1. tetragonal Co1 Mg14 Mn1 O16 (No. 123): r²SCAN+U elastic tensor component C11 301 GPa, elastic tensor component C12 101 GPa, elastic tensor component C13 100 GPa, elastic tensor component C33 303 GPa, elastic tensor component C44 144 GPa, elastic tensor component C66 144 GPa
2. P2S7 (P-1): r²SCAN+rVV10 elastic tensor component C11 22.2 GPa, elastic tensor component C12 6.6 GPa, elastic tensor component C13 9.6 GPa, elastic tensor component C22 33.3 GPa, elastic tensor component C23 5.7 GPa, elastic tensor component C33 24.8 GPa
3. orthorhombic Dy2TiO5: DFT-r2SCAN elastic tensor component C44 103 GPa, elastic tensor component C55 61.0 GPa, elastic tensor component C66 74.0 GPa
4. NaMg3(HAsO4)2(AsO4) (C2/c): DFT-r2SCAN elastic tensor component C11 163 GPa, elastic tensor component C12 44.7 GPa, elastic tensor component C13 65.6 GPa, elastic tensor component C22 190 GPa, elastic tensor component C23 64.6 GPa, elastic tensor component C33 190 GPa
5. triclinic C16H14CoN4O2S2 (No. 2): r²SCAN+rVV10 elastic tensor component C45 0.1 GPa, elastic tensor component C46 -3.9 GPa, elastic tensor component C56 0.3 GPa
6. orthorhombic Cu2 Ga2 Sc3 (No. 71): DFT-r2SCAN elastic tensor component C11 112 GPa, elastic tensor component C12 48.0 GPa, elastic tensor component C13 72.2 GPa, elastic tensor component C22 196 GPa, elastic tensor component C23 65.2 GPa, elastic tensor component C33 173 GPa
7. tetragonal Br3 Nb1 O1 (No. 113): r²SCAN+rVV10 elastic tensor component C11 20.9 GPa, elastic tensor component C12 13.0 GPa, elastic tensor component C13 7.4 GPa, elastic tensor component C33 82.7 GPa, elastic tensor component C44 11.0 GPa, elastic tensor component C66 12.2 GPa
8. monoclinic As4 Hf1 Ni1 Pd3 Ti2 (No. 6): DFT-r2SCAN elastic tensor component C44 55.6 GPa, elastic tensor component C55 56.9 GPa, elastic tensor component C66 73.2 GPa, elastic tensor component C15 3.5 GPa, elastic tensor component C25 -4.6 GPa, elastic tensor component C35 5.5 GPa
9. orthorhombic Ga1 O3 Rh1 (No. 36): r²SCAN+rVV10 elastic tensor component C11 353 GPa, elastic tensor component C12 93.4 GPa, elastic tensor component C13 125 GPa, elastic tensor component C22 101 GPa, elastic tensor component C23 49.6 GPa, elastic tensor component C33 267 GPa
10. Sc6Pt5Ga (P2/m): DFT-r2SCAN elastic tensor component C11 205 GPa, elastic tensor component C12 115 GPa, elastic tensor component C13 101 GPa, elastic tensor component C22 173 GPa, elastic tensor component C23 105 GPa, elastic tensor component C33 174 GPa
11. orthorhombic Pt1 Rh1 W2 (No. 25): DFT-r2SCAN elastic tensor component C11 615 GPa, elastic tensor component C12 171 GPa, elastic tensor component C13 175 GPa, elastic tensor component C22 626 GPa, elastic tensor component C23 202 GPa, elastic tensor component C33 548 GPa
12. monoclinic La1 Te3 Zr1 (No. 12): r²SCAN+rVV10 elastic tensor component C46 -1.7 GPa
13. SnIr2S5 (P2/m): r²SCAN+rVV10 elastic tensor component C46 -2.8 GPa
14. monoclinic F2 La2 O7 Ta2 (No. 12): DFT-r2SCAN elastic tensor component C46 1.2 GPa
15. Ag4SiP8 (I41/a): DFT-r2SCAN elastic tensor component C16 -5.7 GPa
16. monoclinic Ag3 S8 V4 (No. 8): DFT-r2SCAN elastic tensor component C44 14.2 GPa, elastic tensor component C55 16.5 GPa, elastic tensor component C66 47.7 GPa, elastic tensor component C15 -3.8 GPa, elastic tensor component C25 0.8 GPa, elastic tensor component C35 -7.3 GPa